First-principles data

According to PBEsol+DMFT, VCo2Pt [P4/mmm] has an electronic specific heat coefficient of 17.268 mJ/(mol K²). According to PBEsol+DMFT, Pd2Cu [P6_3/mmc] has an electronic specific heat coefficient of 9.450 mJ/(mol K²). At the DFT-r2SCAN level, Ta2Co3 [Fdd2] shows an energy above the convex hull of 112 meV per atom, an E_coh of 6.07 eV per atom, a total density of states (TDOS) at EF of 0.91 per eV per atom, a γ_bare of 10.65 mJ/(mol K²), a crystallographic density Dx of 13.62 g/cc and a formation energy with SOC of -0.061 eV per atom. According to r²SCAN+rVV10, BaAgSn2S4 [Cmcm] has an energy above the convex hull of 117 meV per atom, an E_coh of 3.95 eV per atom, a total density of states (TDOS) at EF of 0.36 per eV per atom, a γ_bare of 6.80 mJ/(mol K²), a crystallographic density Dx of 5.20 g/cc and a formation energy with SOC of -0.865 eV per atom. At the PBEsol+DMFT level, RuMoS4Cl [P4/nmm] shows an electronic specific heat coefficient of 12.733 mJ/(mol K²). According to PBEsol+DMFT, MoIr3 [Pm-3m] has an electronic specific heat coefficient of 8.088 mJ/(mol K²). At the PBEsol+DMFT level, B19 TiPd [Pmma] (+3.38% shear strain between [001] and [100]) shows an electronic specific heat coefficient of 6.966 mJ/(mol K²). According to DFT-r2SCAN, YSc2Ag4Si4 [Immm] has an energy above the convex hull of 33 meV per atom, an E_coh of 4.32 eV per atom, a total density of states (TDOS) at EF of 0.23 per eV per atom, a γ_bare of 5.9 mJ/(mol K²) and a crystallographic density Dx of 6.06 g/cc. At the r²SCAN+rVV10 level, Au2InGaSe4 [I-4] shows an energy above the convex hull of 114 meV per atom, an E_coh of 3.36 eV per atom, a total density of states (TDOS) at EF of 0.007 per eV per atom, a γ_bare of 0.128 mJ/(mol K²), a crystallographic density Dx of 7.24 g/cc and a formation energy with SOC of -0.331 eV per atom. According to DFT-r2SCAN, B2 YbZn [Pm-3m] has an energy above the convex hull of 0.0 meV per atom, an E_coh of 2.11 eV per atom, a total density of states (TDOS) at EF of 0.87 per eV per atom, a γ_bare of 4.10 mJ/(mol K²), a crystallographic density Dx of 8.89 g/cc and a formation energy with SOC of -0.384 eV per atom. According to DFT-r2SCAN, Mg9In2Al [P4/mmm] has an energy above the convex hull of 9 meV per atom, an E_coh of 2.05 eV per atom, a total density of states (TDOS) at EF of 0.35 per eV per atom, a γ_bare of 10.0 mJ/(mol K²) and a crystallographic density Dx of 3.03 g/cc. At the DFT-r2SCAN level, BaNiSi3 [Cmcm] shows an energy above the convex hull of 92 meV per atom, an E_coh of 4.52 eV per atom, a total density of states (TDOS) at EF of 0.37 per eV per atom, a γ_bare of 4.35 mJ/(mol K²) and a crystallographic density Dx of 5.00 g/cc. According to r²SCAN+rVV10, Ba8Pd3Au [R-3m] has an energy above the convex hull of 3 meV per atom, an E_coh of 3.35 eV per atom, a total density of states (TDOS) at EF of 0.62 per eV per atom, a γ_bare of 17.5 mJ/(mol K²), a crystallographic density Dx of 4.98 g/cc and a formation energy with SOC of -0.437 eV per atom. At the r²SCAN, harmonic, at constant volume level, CsMg4P3 [P4/mmm] (element: Mg) shows a lattice specific heat at 298 K in the harmonic approximation (r2SCAN) of 179.2 J/(mol K). According to PBEsol+DMFT, Cu2NiSn3 [Cmmm] has an electronic specific heat coefficient of 5.940 mJ/(mol K²). According to PBEsol+DMFT, Ba4NiBiO8 [Cmmm] (+4.5% uniaxial strain along [001]) has an electronic specific heat coefficient of 17.37 mJ/(mol K²). At the DFT-r2SCAN level, Nb2Fe3Al [P6_3/mmc] shows an energy above the convex hull of 0.0 meV per atom, an E_coh of 5.28 eV per atom, a total density of states (TDOS) at EF of 0.86 per eV per atom, a γ_bare of 12.18 mJ/(mol K²) and a crystallographic density Dx of 7.58 g/cc. At the PBEsol+DMFT level, the (010) Mo2Si3C5 surface [Imm2] (7.6 Å film) shows an electronic specific heat coefficient of 8.21 mJ/(mol K²). According to r²SCAN+U, Mn(SO2)2(AsF6)2 [Fdd2] has a CV at 50 K of 134 J/(mol K), a CV at 100 K of 223 J/(mol K), a CV at 200 K of 338 J/(mol K), a CV at 298 K of 401 J/(mol K), a CV at 600 K of 479 J/(mol K) and a CV at 1000 K of 506 J/(mol K). According to DFT-r2SCAN, Sr3YPd8 [R3m] has an energy above the convex hull of 52 meV per atom, an E_coh of 4.20 eV per atom, a total density of states (TDOS) at EF of 0.56 per eV per atom, a γ_bare of 16.0 mJ/(mol K²) and a crystallographic density Dx of 8.40 g/cc. According to DFT-r2SCAN, VFe14Ge [Cmmm] has an energy above the convex hull of 15 meV per atom, an E_coh of 4.67 eV per atom, a total density of states (TDOS) at EF of 0.56 per eV per atom, a γ_bare of 21.0 mJ/(mol K²) and a crystallographic density Dx of 7.89 g/cc. At the DFT-r2SCAN level, NdCrOS2 [C2/m] shows a vibrational entropy S_vib at T = 50 K of 7.5 J/(mol K), a vibrational entropy S_vib at T = 100 K of 30.0 J/(mol K), a vibrational entropy S_vib at T = 200 K of 80.5 J/(mol K), a vibrational entropy S_vib at T = 298 K of 120.5 J/(mol K), a vibrational entropy S_vib at T = 600 K of 201.0 J/(mol K) and a vibrational entropy S_vib at T = 1000 K of 263.0 J/(mol K). According to DFT-r2SCAN, Zr3Mn2Cu [P4/mmm] has an energy above the convex hull of 90 meV per atom, an E_coh of 4.63 eV per atom, a total density of states (TDOS) at EF of 0.77 per eV per atom, a γ_bare of 10.92 mJ/(mol K²) and a crystallographic density Dx of 6.69 g/cc. According to DFT-r2SCAN, CePtCd [P-62m] has an energy above the convex hull of 0.0 meV per atom, an E_coh of 4.47 eV per atom, a total density of states (TDOS) at EF of 1.06 per eV per atom, a γ_bare of 7.47 mJ/(mol K²), a crystallographic density Dx of 10.73 g/cc and a formation energy with SOC of -0.870 eV per atom. At the DFT-r2SCAN level, Ac5TlAl5 [P-6m2] shows an energy above the convex hull of 25 meV per atom, an E_coh of 3.82 eV per atom, a total density of states (TDOS) at EF of 0.66 per eV per atom, a γ_bare of 17.1 mJ/(mol K²), a crystallographic density Dx of 7.56 g/cc and a formation energy with SOC of -0.403 eV per atom. At the r²SCAN+rVV10, harmonic level, InSbSeS2 [R3m] shows an edge wavenumber ratio ν_high/ν_low for the first gap in the r2SCAN lattice vibration spectrum (1 in the absence of a gap) of 1, an E_ZPE (r2SCAN) of 28.2 meV per atom and a vibrational contribution to the entropy at 298 K using the r²SCAN functional of 187.0 J/(mol K). At the r²SCAN, harmonic level, Nd3NiGa10 [Pmmm] shows a vibrational contribution to the entropy at 298 K using the r²SCAN functional of 518 J/(mol K), a highest Γ-point phonon frequency without LO-TO splitting (r2SCAN) of 268 cm⁻¹, a max. imag. phonon freq. (r2SCAN, listed as negative, 0 if none) of 0 cm⁻¹, a lowest Γ-point optical phonon frequency (r2SCAN, negative if imaginary) of 41 cm⁻¹, an average phonon frequency (r2SCAN) of 145 cm⁻¹ and an E_ZPE (r2SCAN) of 27.0 meV per atom. According to r²SCAN+rVV10, CaY3Sb4 [P2/c] has an energy above the convex hull of 43 meV per atom, an E_coh of 4.59 eV per atom, a total density of states (TDOS) at EF of 0.33 per eV per atom, a γ_bare of 6.24 mJ/(mol K²), a crystallographic density Dx of 5.47 g/cc and a formation energy with SOC of -1.290 eV per atom. According to r²SCAN+rVV10, Y8GaGe3Se4 [R-3m] has an energy above the convex hull of 62 meV per atom, an E_coh of 5.36 eV per atom, a total density of states (TDOS) at EF of 0.45 per eV per atom, a γ_bare of 17.1 mJ/(mol K²) and a crystallographic density Dx of 5.52 g/cc. At the PET-OMat, harmonic, at constant volume, on a structure that the potential relaxed and DFT didn't level, SrTiCu [I4/mmm] shows a MLIP harmonic CV(298 K) of 71.4 J/(mol K). According to DFT-r2SCAN, amorphous Cu56Y21Al8Si15 (remark: a learned potential made the glass) has a S_vib(300 K) of 4.10 k_B per atom and a zero-point vibrational energy of 31.9 meV per atom. According to PBEsol+DMFT, LiHfPd2 [Fm-3m] has an electronic specific heat coefficient of 6.212 mJ/(mol K²).